VRuP in P6̄2m, no. 189
functional: r2SCAN + SOC
Ru orbital magnetic moment (spin quantization axis along a): 0.004 μ_B
m_orb(Ru) for M ∥ [120]: -0.001 μ_B

Cd₃Se₂S in Cc, no. 9
functional: PBEsol, with HSE06's band energies
acoustic phonon contribution to electron resistivity (to the nearest 5%): 0.00 %
electron momentum relaxation time: 58 fs
mobility of electrons along the most favourable axis, calculated with full matrix elements: 750 cm²/(V s)
thermopower magnitude at an electron density of 10¹⁸ cm⁻³ from the same model: 210 μV/K
HSE06 electron DOS effective mass: 0.13 m₀
acoustic scattering fraction of the p-type resistivity ρac/ρ (nearest 5%): 5 %

MgZn₄Se₂Te₃ in C2/m, no. 12, under 1.5 GPa
functional: r2SCAN
volume: 22 Å^3/atom

YRh₃As in I4mm, no. 107
functional: r2SCAN
average atomic basin volume of yttrium from Bader analysis: 14.8 Å³
average atomic basin volume of rhodium from Bader analysis: 18.4 Å³
average atomic basin volume of arsenic from Bader analysis: 16.1 Å³

C₁₀H₈CoN₆O₄S₂ in P1̄, no. 2
functional: r2SCAN+rVV10
3d orbital population per Co atom (occupied states): 7.2
occupied Co 3d band centre relative to the VBM: -2.28 eV
2p orbital population per C atom (occupied states): 2.4
occupied C 2p band centre relative to the VBM: -6.36 eV
2p orbital population per O atom (occupied states): 4.5
occupied O 2p band centre relative to the VBM: -4.56 eV

Zn₃TiO₅ in Pmn2₁, no. 31
functional: r2SCAN
density: 5.37 g/cm^3
energy above the lowest-energy combination of other phases: 40 meV atom⁻¹
E_coh: 4.76 eV per atom

NaPdSnO₄ in Imma, no. 74
functional: HSE06
theoretical band gap: 2.0 eV

trirutile magnesium antimonate, negative charge carriers (e⁻)
functional: r2SCAN + SOC
thermoelectric power at 900 K and a carrier density of 1e+18 cm⁻³: -487 μV/K
thermoelectric power at 900 K and a carrier density of 1e+19 cm⁻³: -292 μV/K
thermoelectric power at 900 K and a carrier density of 1e+20 cm⁻³: -121 μV/K

Hf₂Sn₂S₅Se₃ in Pm, no. 6, cell parameters taken from Hf₂Ti₂S₅Se₃
functional: HSE06+D3
theoretical band gap: 0.6 eV

HfZrO₄ (HZO) in P4/nbm, no. 125, negative charge carriers (e⁻)
functional: HSE06 + SOC
thermoelectric power at 600 K and a carrier density of 1e+18 cm⁻³: -560 μV/K
thermoelectric power at 600 K and a carrier density of 1e+19 cm⁻³: -363 μV/K
thermoelectric power at 600 K and a carrier density of 1e+20 cm⁻³: -177 μV/K
thermoelectric power at 600 K and a carrier density of 1e+21 cm⁻³: -52 μV/K

In₂Al₄As₃PSb₂ in C2, no. 5
functional: PBEsol
electron effective mass: 0.07 m₀

LiNb3O8 in Cm
functional: r2SCAN
electron Fröhlich parameter αe: 6.05
effective LO phonon energy ħω_LO: 83 meV

SrMg2As2 in P-3m1, Li on Mg's site
functional: r2SCAN+rVV10 with HSE06 band edges
(0/-1) defect level above the top of the valence band: 0.05 eV
(0/-1) defect level below the bottom of the conduction band: 1.90 eV

KLuMg₆S₈ in R3̄m, no. 166
functional: r2SCAN
formation enthalpy: -1.8 eV per atom

Ca₂Cu₄AsP₃ in P4̄m2, no. 115
functional: r2SCAN
ε″ (interband, 3 eV): 14
ε″ (interband, 5 eV): 7.9

LaAg₂Al₂ in I4/mmm, no. 139
functional: PET-OMat-S (machine-learned potential)
formation enthalpy: -0.4 eV per atom

PrRhIn in P6̄2m, no. 189
functional: r2SCAN
density of states at the Fermi energy: 0.73 per eV per atom

Na₂PbF₆ (sodium hexafluoroplumbate) in P3̄1m, no. 162
functional: r2SCAN
DOS effective mass md* of the conduction band: 0.88 m₀
effective density of states in the conduction band at 300 K: 2.1e+19 cm^-3
effective mass (holes): 17 m₀
density of states effective mass of holes: 26 m₀
valence-band effective DOS at 300 K: 3.3e+21 cm^-3
energy separation between the two highest valence bands: 0.00 eV

TaZrTi₂N₄ in Pmm2, no. 25
functional: SevenNet-l3i5 (machine-learned potential)
remark: without LO-TO splitting
maximum zone-center phonon frequency (no LO-TO splitting): 710 cm^-1

Ra₃PbSe₄ in Cmmm, no. 65
functional: r2SCAN shifted to the HSE06 gap + SOC
theoretical E_onset − Eg: 0.12 eV
absorption threshold for vertical transitions at α = 10 μm⁻¹: 2.76 eV
α_direct at λ = 589 nm: 0.00 per μm
theoretical maximum power conversion efficiency of a 0.5 μm thick solar cell from direct absorption: 13.3 %

Ti3Sn in Pm-3m
functional: r2SCAN
reflectivity (450 nm): 50 %
reflectivity (550 nm): 55 %
reflectivity (633 nm): 55 %
reflectivity (650 nm): 56 %

Y₂Co₂In in Immm, no. 71, cell parameters taken from Y₂Ir₂In
functional: PBEsol
total magnetic moment per atom: 0.1 μB/atom

Mg₃ZnIn₁₂ in P4/mmm, no. 123
functional: r2SCAN
unscreened Drude plasma energy: 8.03 eV
minimum principal-axis bare plasma energy ħω_p,min: 7.46 eV
first (lowest) plasmon energy: 11.27 eV
Q_LSP (−ε′/ε″) at 633 nm: 3.1
solar-weighted absorptance of an optically thick sample: 9 %
luminous transmittance T_lum for a 10 nm thin film: 15 %

FeCo3 in Fm-3m, at 300 K
functional: r2SCAN
frequency at which the normalised accumulated lattice thermal conductivity reaches 50%: 173 cm^-1
frequency at which the normalised accumulated lattice thermal conductivity reaches 90%: 232 cm^-1